Within SevenNet-l3i5 (machine-learned potential), CuPt (space group R-3m) is found to have a volume per atom of 13.9 Å^3/atom.
C15H13N3O5 (space group P-1) was studied in r2SCAN+rVV10, where its volume per atom equals 9.1 Å^3/atom.
Within DFT-r2SCAN, Mo2OS3 (space group R3m) is found to have a crystal density of 4.76 g/cm3 and an E_coh of 5.03 eV/atom.
Within DFT-HSE06, Li3Mg2OsO6 (space group C2/m) is found to have a computed VBM–CBM gap of 2.77 eV.
Na5Nd4Ge4O16F (space group I-4) was studied in DFT-r2SCAN, where its Raman shift of the strongest line equals 800 cm^-1, its percent area of the most intense Raman band equals 17, its Raman scattering efficiency of the most intense mode equals 49 ×10⁻⁹ per cm per sr, its total Raman scattering efficiency S equals 280 ×10⁻⁹ per cm per sr and its average electronic dielectric constant equals 3.19.
Within DFT-r2SCAN, CaCu3Ga2 (space group P6/mmm) is found to have an average Bader charge of Ca of 1.39 e, an average Bader charge of Cu of -0.38 e and an average Bader charge of Ga of -0.12 e.
Within DFT-r2SCAN, Tb2Fe3Si5 (space group P4/mnc) is found to have a first-neighbor distance r(Fe–Si) of 2.31 Å and a first-neighbor distance r(Tb–Si) of 2.75 Å.
Within DFT-r2SCAN, Fe2Ga3 (space group P-3m1) is found to have a crystal density of 7.25 g/cm3, a formation energy ΔEcp relative to the most competing phases of 8 meV/atom, an E_coh of 3.67 eV/atom and a DOS at EF of 0.30 per eV per atom.
Within DFT-HSE06, a random alloy of Zn0.25Cd0.75TiO3 (space group R-3) is found to have an energy of the lowest conduction band near the k-point (0.09, 0.39, 0.33) above the valence-band top of 4.82 eV, an energy of the lowest conduction band near the k-point (0.13, 0.11, 0.35) above the valence-band top of 4.85 eV, an energy gap to the conduction band edge at the Γ point of 4.91 eV and an energy of the lowest conduction band near the k-point (0, 0, 0.52) above the valence-band top of 5.02 eV.
Within DFT-r2SCAN, Sc2SeS (space group P63/mmc) is found to have a bare plasma frequency ωpl of 2.66 eV, an rms band velocity at the Fermi level of 3.80 ×10⁵ m/s, a λ × ρ0 of 31.2 ×10⁻¹⁶ Ω m², an ωp,min of 1.79 eV, a plasma frequency along the direction where it is highest of 3.01 eV and a best-axis ρλ of 25.6 ×10⁻¹⁶ Ω m².
Within DFT-HSE06, C20H12AgN3O3 (space group P-1) is found to have a computed direct gap Eg^dir of 3.01 eV and a computed Eg^SOC of 2.85 eV.
Within r2SCAN+rVV10, NaInTaCl6 (space group P-31c) is found to have an E_VBM − E_VBM(opposite spin) of 1.54 eV and an opposite-spin conduction band edge above the CBM of 0.40 eV.
Er4Os7Ge6 (space group Im-3m) was studied in DFT-r2SCAN, where its modulus of rigidity equals 96.6 GPa, its Young's modulus (Y) equals 247 GPa, its Poisson's ratio equals 0.28, its crystal density equals 14.2 g/cm3, its bulk modulus (K) equals 188 GPa and its universal anisotropy factor AU equals 0.00.
Within DFT-r2SCAN, SrNi2As2 (space group I4/mmm) is found to have a first-neighbor distance r(Ni–As) of 2.34 Å and a first-neighbor distance r(Sr–As) of 3.30 Å.
Within PET-OMat-S (machine-learned potential), MoZn2Ga (space group P4/mmm) is found to have a lowest optical phonon frequency at Γ (imaginary shown as negative) of 130.2 cm^-1.
MnFe7 (space group I4/mmm) was studied in DFT-r2SCAN, where its bare conduction-electron plasma energy Ep equals 5.21 eV, its lowest volume plasmon energy Ep equals 7.00 eV, its solar absorptance at zero transmittance equals 39 %, its daylight transmittance of a 10 nm film equals 29 %, its spectral width of the hyperbolic regime equals 0.00 eV and its absorptive part ε2 of the interband dielectric function averaged from 800 to 2500 nm equals 25.
CaThCl6 (space group R-3) was studied in r2SCAN+rVV10, where its me* (DOS) equals 32 mₑ, its effective conduction band density of states (300 K) equals 4.6e+21 per cm³, its energy separation to the next conduction band equals 0.08 eV, its hole mass equals 6.4 mₑ, its density of states effective mass of holes equals 20 mₑ and its effective density of states in the valence band at 300 K equals 2.2e+21 per cm³.
Within PET-OMat-S (machine-learned potential), Hf2Ti2CN (space group Pm) is found to have a lowest optical phonon frequency at Γ (imaginary shown as negative) of 77.06 cm^-1.
Within r2SCAN+rVV10, CaLaSeS (space group R3m) is found to have an orbital-resolved DOS at EF for Ca 3d (eV⁻¹ per Ca atom) of 0.24, an orbital-resolved DOS at EF for La 5d (eV⁻¹ per La atom) of 1.03, an orbital-resolved DOS at EF for La 4f (eV⁻¹ per La atom) of 0.15, an orbital-resolved DOS at EF for Se 4p (eV⁻¹ per Se atom) of 0.069 and an orbital-resolved DOS at EF for S 3p (eV⁻¹ per S atom) of 0.064.
Within r2SCAN+U, FeVMoO7 (space group P-1) is found to have a modulus of rigidity of 25 GPa and a Young's modulus (Y) of 68 GPa.
Within DFT-r2SCAN, Sc2CuSe (space group Pnma) is found to have a crystal density of 5.02 g/cm3, a formation energy ΔEcp relative to the most competing phases of 54 meV/atom, an E_coh of 4.62 eV/atom and a DOS at EF of 0.69 per eV per atom.
Within r2SCAN+SOC, Ag3SbS4 (space group Pmn21) (remark: The undoped crystal's own electrons and holes change the coefficient by 10 μV/K or more up to 10¹⁸ per cm³ at 600 K and up to 10¹⁹ at 900 K, and the second set's often at heavier doping and lower temperature too. Those values, of which some even have their sign reversed, hang on the gap, and on giving electrons and holes the same relaxation time. r2SCAN usually makes a gap too narrow. HSE06 gives these bands a gap of 1.20 eV) is found to have an intrinsic charge-carrier density (ni, 300 K) of 3.3e+14 per cm³, an intrinsic charge-carrier density (ni, 600 K) of 1.7e+17 per cm³ and an intrinsic charge-carrier density (ni, 900 K) of 2.1e+18 per cm³.
Within DFT-r2SCAN, a neutral vacancy on the thorium sublattice (VTh) in Th3Au3Pb4 (space group I-43d) (at the Th-rich extreme) is found to have a ΔEf without atomic relaxation of 3.95 eV.
Within r2SCAN+U, CuZn11Mo12O48 (space group P1) is found to have an E_VBM − E_VBM(opposite spin) of 0.02 eV and an opposite-spin conduction band edge above the CBM of 1.47 eV.